Simulation summary

We ran PET-OMAD-S (machine-learned potential) on Nb6AlAu in Pm-3 and found that its lowest optical phonon at the zone centre (negative if imaginary) is 89.18 cm⁻¹. We ran rVV10 on TiWS2Te2 in P-6m2 (+2% uniaxial strain along [11-20], other dimensions held) and found that its lowest optical phonon at the zone centre (negative if imaginary) is 27.24 cm⁻¹. We ran DFT-LDA on Rb2CaMgF6 in Fm-3m (at a pressure of 4.5 GPa) and found that its lowest optical phonon at the zone centre (negative if imaginary) is 72.89 cm⁻¹. We ran PET-OMat-S+D3(BJ) (machine-learned potential) on H5NCl2 in Imm2 and found that its lowest optical phonon at the zone centre (negative if imaginary) is 77.03 cm⁻¹. We ran r2SCAN meta-GGA on LaFeCo2 in R-3m and found that its lowest optical phonon at the zone centre (negative if imaginary) is 82.33 cm⁻¹. We ran DFT (PBEsol) on Nb2Ag in I4/mmm and found that its lowest optical phonon at the zone centre (negative if imaginary) is 111.5 cm⁻¹. We ran DFT (PBEsol) on KSrHgP in F-43m and found that its lowest optical phonon at the zone centre (negative if imaginary) is 70.06 cm⁻¹ and its birefringence (extraordinary less ordinary index) is 0.000. We ran r2SCAN meta-GGA on AgBi3S6 in P-1 (+0.8% uniaxial strain along [010]) and found that its lowest optical phonon at the zone centre (negative if imaginary) is 30.27 cm⁻¹. We ran BEEF-vdW on B11 TiAg in P4/nmm and found that its lowest optical phonon at the zone centre (negative if imaginary) is 86.85 cm⁻¹. We ran GFN1-xTB (tight binding) on WSe3 in Im-3 (-2% biaxial strain parallel to (001)) and found that its lowest optical phonon at the zone centre (negative if imaginary) is 73.45 cm⁻¹. When In2Al2Sb3As in P-4m2 is calculated with DFT (PBEsol), the lowest optical phonon at the zone centre (negative if imaginary) is 42.15 cm⁻¹. We ran r2SCAN meta-GGA on In4AlP4As in I-4m2 and found that its lowest optical phonon at the zone centre (negative if imaginary) is 50.01 cm⁻¹. When La2Mn2O3Te2 in I4/mmm is calculated with Hartree-Fock, the lowest optical phonon at the zone centre (negative if imaginary) is 19.75 cm⁻¹. We ran SevenNet-l3i5 (machine-learned potential) on ZrWCoSi2 in I-4m2 and found that its lowest optical phonon at the zone centre (negative if imaginary) is 66.43 cm⁻¹. We ran MACE-MPA-0 (machine-learned potential) on Ti4GaC2S in P-6m2 and found that its lowest optical phonon at the zone centre (negative if imaginary) is 101.7 cm⁻¹. We ran DFT-LDA on MnFe2Al in P4/mmm and found that its lowest optical phonon at the zone centre (negative if imaginary) is 197.6 cm⁻¹. We ran DFT (PBEsol) on monoclinic InVO4 in C2/m and found that its lowest optical phonon at the zone centre (negative if imaginary) is 40.66 cm⁻¹. We ran DFT (PBEsol) on Ti2MoGe2Si4 in C222 and found that its lowest optical phonon at the zone centre (negative if imaginary) is 126.0 cm⁻¹, its electron-phonon coupling constant λ is 0.236 and its electrons' mean free path at 300 K is 13.35 nm. We ran DFT (PBEsol) on Zn2HfO4 in C2/m and found that its lowest optical phonon at the zone centre (negative if imaginary) is 79.17 cm⁻¹, its mean electronic relative permittivity is 4.258 and its long-wavelength refractive index (mean over directions) is 2.064. When Re2CoZn in P4mm is calculated with DFT (PBEsol), the lowest optical phonon at the zone centre (negative if imaginary) is 133.0 cm⁻¹. We ran PET-MAD-S 1.6 (machine-learned potential) on Ca6STeSe4 in C2/m and found that its lowest optical phonon at the zone centre (negative if imaginary) is 91.94 cm⁻¹. When wolframite-type ScTaO4 in P2/c (+0.75% biaxial strain parallel to (010)) is calculated with HSE06 hybrid DFT, the lowest optical phonon at the zone centre (negative if imaginary) is 116.5 cm⁻¹. We ran rVV10 on WReS3Te in P3m1 ([0001]–[1-100] shear strain: +1.12%) and found that its lowest optical phonon at the zone centre (negative if imaginary) is 18.72 cm⁻¹. When HfZrTa2Si2 in Fmm2 is calculated with PET-MAD-S 1.6 (machine-learned potential), the lowest optical phonon at the zone centre (negative if imaginary) is 99.54 cm⁻¹. We ran HSE06 hybrid DFT on SrNi2As2 in I4/mmm (+3% biaxial strain in the (100) plane) and found that its lowest optical phonon at the zone centre (negative if imaginary) is -50.77 cm⁻¹. We ran PET-MAD-S 1.6 (machine-learned potential) on Mo6RuAlC4 in P-6m2 and found that its lowest optical phonon at the zone centre (negative if imaginary) is 48.61 cm⁻¹. We ran r2SCAN+D3(BJ)-ATM on Rh2O3(II)-type In2O3 (+4.5% biaxial strain parallel to (001)) and found that its lowest optical phonon at the zone centre (negative if imaginary) is 95.32 cm⁻¹. We ran DFT-LDA on zinc-blende CdS (+2.4% uniaxial strain parallel to [111]) and found that its lowest optical phonon at the zone centre (negative if imaginary) is 241.2 cm⁻¹. We ran HSE06 hybrid DFT on Cu3VO3Te in R3m and found that its lowest optical phonon at the zone centre (negative if imaginary) is -95.84 cm⁻¹. When PbCdSn2Se4 in C2/m (+3% biaxial strain parallel to (010)) is calculated with PET-OMat-S (machine-learned potential), the lowest optical phonon at the zone centre (negative if imaginary) is -57.89 cm⁻¹. We ran r2SCAN meta-GGA on MgCdO2 in R3m and found that its lowest optical phonon at the zone centre (negative if imaginary) is 89.27 cm⁻¹, its mean lattice thermal conductivity at 300 K is 24.77 W/(m K), its lattice thermal conductivity across the c axis at 300 K is 29.22 W/(m K), its lattice thermal conductivity along the c axis at 300 K is 15.88 W/(m K) and its mean lattice thermal conductivity at 300 K with a single isotope of each element is 26.44 W/(m K). When zinc-blende InP ([001]–[110] shear strain: +1.8%) is calculated with GFN1-xTB (tight binding), the lowest optical phonon at the zone centre (negative if imaginary) is 331.2 cm⁻¹.